1. Co4PdAl5 in P4/mmm: r2SCAN energy above hull 19 meV/atom, cohesive energy 4.69 eV/atom, states at Fermi level 0.29 per eV per atom, unenhanced Sommerfeld coefficient 6.9 mJ/(mol K²), density 6.61 g/cm³
2. Bi2PbCs3 in Ibam: r2SCAN+rVV10 energy above hull 84 meV/atom, cohesive energy 2.20 eV/atom, states at Fermi level 0.51 per eV per atom, unenhanced Sommerfeld coefficient 7.20 mJ/(mol K²), density 5.65 g/cm³, formation energy with spin-orbit coupling -0.460 eV/atom
3. Pt2Pd7Ca2Sr in R-3m: r2SCAN energy above hull 76 meV/atom, cohesive energy 4.41 eV/atom, states at Fermi level 0.85 per eV per atom, unenhanced Sommerfeld coefficient 24.0 mJ/(mol K²), density 9.67 g/cm³, formation energy with spin-orbit coupling -0.567 eV/atom
4. Rh2Ni2W in C2/m: r2SCAN energy above hull 93 meV/atom, cohesive energy 5.72 eV/atom, states at Fermi level 1.15 per eV per atom, unenhanced Sommerfeld coefficient 13.55 mJ/(mol K²), density 13.1 g/cm³, formation energy with spin-orbit coupling -0.085 eV/atom
5. Pu2ClF6 in Immm: r2SCAN+U energy above hull 25 meV/atom, states at Fermi level 0.67 per eV per atom, unenhanced Sommerfeld coefficient 14.13 mJ/(mol K²), density 7.68 g/cm³, states at Fermi level with spin-orbit coupling 0.71 per eV per atom
6. AuIr3Y4 in P4/mmm: r2SCAN energy above hull 0.0 meV/atom, cohesive energy 6.05 eV/atom, states at Fermi level 0.35 per eV per atom, unenhanced Sommerfeld coefficient 6.48 mJ/(mol K²), density 11.31 g/cm³, formation energy with spin-orbit coupling -0.875 eV/atom
7. Sn3Zr4Sc2C3 in C2/c: r2SCAN energy above hull 13 meV/atom, cohesive energy 6.15 eV/atom, states at Fermi level 0.33 per eV per atom, unenhanced Sommerfeld coefficient 9.4 mJ/(mol K²), density 6.47 g/cm³, formation energy with spin-orbit coupling -0.866 eV/atom
8. Sn6Fe6Hf in P6/mmm: r2SCAN energy above hull 65 meV/atom, cohesive energy 4.14 eV/atom, states at Fermi level 0.25 per eV per atom, unenhanced Sommerfeld coefficient 7.5 mJ/(mol K²), density 9.19 g/cm³, formation energy with spin-orbit coupling 0.005 eV/atom
9. In3Pd2Sc3 in P-62m: r2SCAN energy above hull 1 meV/atom, cohesive energy 4.20 eV/atom, states at Fermi level 0.56 per eV per atom, unenhanced Sommerfeld coefficient 10.56 mJ/(mol K²), density 7.08 g/cm³
10. CuNi3 in P4/mmm: r2SCAN energy above hull 32 meV/atom, cohesive energy 4.43 eV/atom, states at Fermi level 0.78 per eV per atom, unenhanced Sommerfeld coefficient 7.36 mJ/(mol K²), density 9.28 g/cm³
11. In3Sr4 in R-3: r2SCAN energy above hull 46 meV/atom, cohesive energy 2.51 eV/atom, states at Fermi level 0.59 per eV per atom, unenhanced Sommerfeld coefficient 9.80 mJ/(mol K²), density 4.68 g/cm³
12. Ta5Ga2Si in I4/mcm: r2SCAN energy above hull 33 meV/atom, cohesive energy 6.70 eV/atom, states at Fermi level 0.40 per eV per atom, unenhanced Sommerfeld coefficient 7.60 mJ/(mol K²), density 13.62 g/cm³, formation energy with spin-orbit coupling -0.449 eV/atom